Calculated properties

HfSn2O4 in P4_2/mbc
functional: HSE06
theoretical min. direct gap: 2.57 eV

LaY3Cr4O12 in Pm
functional: HSE06
theoretical min. direct gap: 4.44 eV

Cs3LaNb2O8 in P-3m1
functional: HSE06
theoretical min. direct gap: 5.99 eV
bandgap calculated with spin–orbit coupling (SOC): 5.88 eV

Na2BaNp2O7 in I4/mmm
functional: HSE06
theoretical min. direct gap: 2.97 eV

C6H12F6O8S4Sr in C2/c
functional: HSE06
theoretical min. direct gap: 6.91 eV
bandgap calculated with spin–orbit coupling (SOC): 6.91 eV

N2O in Pnma
functional: HSE06
theoretical min. direct gap: 7.65 eV
bandgap calculated with spin–orbit coupling (SOC): 7.53 eV

Cu4GeS4 in P2_1/c
functional: HSE06
theoretical min. direct gap: 1.74 eV
bandgap calculated with spin–orbit coupling (SOC): 1.72 eV
crystallographic density Dx: 4.64 g/cm³
E_compound − E_competing phases: 6 meV per atom
experiment: density 4.789 g/cm³ (monoclinic, single crystal, from X-ray cell)

ThAl4C4 in I4/m
functional: r2SCAN
theoretical min. direct gap: 0.57 eV

CaHPO3·H2O in P2_1/c
functional: r2SCAN+rVV10
theoretical min. direct gap: 6.90 eV

Mo3Po2S4 in Cmcm
functional: HSE06+D3
theoretical min. direct gap: 1.64 eV
bandgap calculated with spin–orbit coupling (SOC): 0.91 eV
crystallographic density Dx: 7.87 g/cm³
E_compound − E_competing phases: 6 meV per atom

BeCrCm3S7 in P6_3
functional: r2SCAN
theoretical min. direct gap: 1.47 eV

Ba2CaTc2N6 in C2/m
functional: HSE06
theoretical min. direct gap: 2.86 eV
bandgap calculated with spin–orbit coupling (SOC): 2.69 eV

Ba2Mn2O5 in C2
functional: HSE06
theoretical min. direct gap: 2.80 eV
bandgap calculated with spin–orbit coupling (SOC): 2.78 eV
crystallographic density Dx: 5.95 g/cm³
E_compound − E_competing phases: 32 meV per atom

MnTeO4 in P2_1/c
functional: HSE06
theoretical min. direct gap: 1.51 eV
bandgap calculated with spin–orbit coupling (SOC): 1.52 eV

LiHgGaS3 in C222_1
functional: HSE06
theoretical min. direct gap: 2.44 eV
crystallographic density Dx: 4.71 g/cm³

Rb2PaPu2Se6 in C2/m
functional: HSE06
theoretical min. direct gap: 2.23 eV

Ba2RuNbO6 in Fm-3m
functional: HSE06
theoretical min. direct gap: 1.64 eV

ordered Mg0.5Cd0.5S in P-4m2
functional: HSE06
theoretical min. direct gap: 3.19 eV
bandgap calculated with spin–orbit coupling (SOC): 3.16 eV

CaMgSe2 in R3m
functional: HSE06
theoretical min. direct gap: 3.37 eV
bandgap calculated with spin–orbit coupling (SOC): 3.00 eV

Mg4VO5 in I4/m
functional: HSE06
theoretical min. direct gap: 3.24 eV

TlAl3S5 in C2/m
functional: HSE06
theoretical min. direct gap: 3.20 eV
bandgap calculated with spin–orbit coupling (SOC): 2.45 eV
theoretical lowest direct energy gap with spin–orbit effects: 3.13 eV

Mg5Fe2O8 in P-3m1
functional: HSE06
theoretical min. direct gap: 2.93 eV

anorthite (CaAl2Si2O8) in P-1
functional: r2SCAN
theoretical min. direct gap: 5.61 eV

RbHgBeF6 in C2
functional: HSE06
theoretical min. direct gap: 2.05 eV
bandgap calculated with spin–orbit coupling (SOC): 1.92 eV

Hg3MnO2F6 in P-3m1
functional: HSE06
theoretical min. direct gap: 3.78 eV
bandgap calculated with spin–orbit coupling (SOC): 3.69 eV

Mg9V10O24 in P-1
functional: HSE06
theoretical min. direct gap: 2.28 eV

Zn2GaO2N in Cmc2_1
functional: r2SCANh
theoretical min. direct gap: 2.40 eV
crystallographic density Dx: 5.87 g/cm³
E_compound − E_competing phases: 19 meV per atom

defect chalcopyrite CdIn2Te4
functional: B3LYP
theoretical min. direct gap: 1.79 eV
experiment: smallest direct gap 1.25 eV

VTcTe in F-43m
functional: r2SCAN+rVV10
theoretical min. direct gap: 1.00 eV

BaCaTi2O6 in I4mm
functional: HSE06
theoretical min. direct gap: 3.59 eV

CsBiSnTe3 in P2_1/m
functional: HSE06
theoretical min. direct gap: 1.26 eV
bandgap calculated with spin–orbit coupling (SOC): 0.62 eV
theoretical lowest direct energy gap with spin–orbit effects: 0.78 eV

Y2AgAuS4 in P-6m2
functional: r2SCAN+rVV10
theoretical min. direct gap: 2.30 eV
bandgap calculated with spin–orbit coupling (SOC): 1.97 eV